| compound | symmetry | case | method | result | observed |
|---|---|---|---|---|---|
| Er2SiO5 (erbium monosilicate) | P21/c, monoclinic | at 600 kelvin | r2SCAN | intragrain lattice thermal conductivity along a for a grain size of 100 nm 1.3 W/m·K; κ_L along b in a single 100 nm grain 1.7 W/m·K; c-axis lattice thermal conductivity of a single 100 nm grain 1.7 W/m·K | - |
| Sc2Hf3ZrN6 | C2/m, monoclinic | - | r2SCAN | L* value 95; a* value -14; CIELAB b* 43; CIE 1976 a,b chroma 45 | - |
| TaPd3Au | C2/m, monoclinic | - | r2SCAN | reflectivity at 450 nm 54 %; reflectivity at 550 nm 56 %; reflectivity at 633 nm 57 %; reflectivity at 650 nm 56 % | - |
| Hf2ZrSe | Cmcm, orthorhombic | - | r2SCAN | magnitude of e²qQ/h at the Zr site 45.4 MHz; highest Zr NQR frequency 13.5 MHz; electric field gradient V_zz at Se -3.94 ×10²¹ V/m²; Se quadrupolar asymmetry parameter η_Q 0.64 | - |
| WCoNi | Imm2, orthorhombic | - | r2SCAN | largest sphere-integrated spin magnetisation 1.29 Bohr magnetons | - |
| HfTiN2H2 | P4mm, tetragonal | - | HSE06 | calculated band gap 0.00 eV | - |
| Ta9W | R-3m, rhombohedral | spin-orbit: if heavy | Eliashberg theory (on r2SCAN's linear response, with PBEsol's spin-orbit correction) | T_c (isotropic Migdal–Eliashberg) 6.2 K; T_c (anisotropic Eliashberg, r2SCAN, any SOC correction included) 6.5 K; λ_e-ph 0.85; logarithmic average phonon frequency ω_log in r2SCAN, including any spin-orbit correction 12.9 meV; linear specific heat coefficient γ_el (r2SCAN, incl. any SOC correction) 50.52 mJ/(mol K²); London magnetic penetration depth of the defect-free crystal (r2SCAN plus any SOC correction) 42 nm | - |
| ilmenite-type MgSnO3 | R-3 | - | Boltzmann equation in the hybrid HSE06 | relative weight of the Wigner coherence term in κ_lat at 300 K (BTE with the HSE06 hybrid functional) 2.33 %; max/min LTC anisotropy at 300 K (DFT-HSE06 + BTE) 1.10; HSE06 lattice thermal conductivity along the least conductive direction at 300 K 12.0 W/m·K; mode-averaged relative phonon linewidth ⟨Γ/ω⟩ (HSE06 + BTE, 300 K) 1.35 %; mean phonon thermal conductivity at 300 K from Boltzmann transport with the HSE06 hybrid functional 12.83 W/m·K | MgSnO3 (phase not stated): thermal conductivity = 0.0808 W/(cm K) (321.7 K, bulk density 5.18 g/cm3, water absorption 0.26%) |
| Zr8Co2C | C2/m | - | r2SCAN | number of electrons in occupied 4d states per Zr atom 3.1; barycentre of the filled part of the Zr 4d band referenced to the Fermi energy -1.68 eV; number of electrons in occupied 3d states per Co atom 7.9; barycentre of the filled part of the Co 3d band referenced to the Fermi energy -2.01 eV; number of electrons in occupied 2p states per C atom 3.3; barycentre of the filled part of the C 2p band referenced to the Fermi energy -3.05 eV | - |
| Y3Pd2Al4 | C2/m, monoclinic | - | r2SCAN | average Bader volume of Y 16.0 Å^3; average Bader volume of Pd 30.1 Å^3; average Bader volume of Al 19.6 Å^3 | - |
| C10H13Cl2N3O4 | P-1, triclinic | - | r2SCAN+rVV10 shifted to the HSE06 gap | refractive index extrapolated to infinite wavelength 1.74; optical permittivity ε_opt 3.04; index of refraction n for 589 nm light 1.79; static electronic birefringence 0.300; optical birefringence at 589 nm 0.345; Abbe coefficient 24 | - |
| La2GeI2 | P-3m1, trigonal | - | r2SCAN+rVV10 | rms atomic displacement of lanthanum per Cartesian direction at 0 K 0.037 Å; rms atomic displacement of germanium per Cartesian direction at 0 K 0.044 Å; rms atomic displacement of iodine per Cartesian direction at 0 K 0.045 Å | - |